First-principles data

We ran r2SCAN on LaIrCuZn (R3m, No. 160) and found that its interband ε_2 at 3 eV is 12 and its interband ε_2 at 5 eV is 5.5.